Simulation summary

Ba₃GeI₂ (Fddd) by r2SCAN+rVV10 -> energy offset between the first and second valence bands 0.00 eV